Calculated properties

With r2SCAN, we obtain for BaSr2CaNi (P4/mmm) a width of hyperbolic range of 0.00 eV and a mean interband ε2 from 800 to 2500 nm of 23. Calculations on the (10-2) facet of monoclinic iodic anhydride (P2₁/c) with r2SCAN yield a surface energy of 0.30 J/m². Calculations on orthorhombic Cu3 Ni1 O6 Pd2 (Pmna) (temperature: 300, mass of: Pd, mass: 60.0) with Boltzmann equation in r²SCAN, with Pd's mass set to 60 (remark: without scattering by spins) yield a lattice thermal conductivity along b at 300 K by the Boltzmann equation in r2SCAN, with one element's mass changed of 39.96 W/(m K) and a lattice thermal conductivity along c at 300 K by the Boltzmann equation in r2SCAN, with one element's mass changed of 51.33 W/(m K). With PET-OMat-S (machine-learned potential), we obtain for monoclinic Al1 Cs2 Sc1 Te4 (C2) a formation energy of -1.04 eV per atom. Calculations on triclinic Ga2 O7 Si2 (P-1) (ISPIN = 1) with r2SCAN yield a formation energy of -2.56 eV per atom. With r²SCAN+rVV10, we obtain for rhombohedral As2 Sr1 Zr1 (R3m) a formation energy of -1.31 eV per atom. With r²SCAN+rVV10, we obtain for triclinic Br8 Cs1 Pu1 Sn2 (P-1) a volume of 36.8 Å³ per atom. Calculations on the (0001) surface of K2IrF6 (P-3m1) (ending in K over 3 F, from the bulk band edges) with r2SCAN yield a surface electron affinity of 4.96 eV.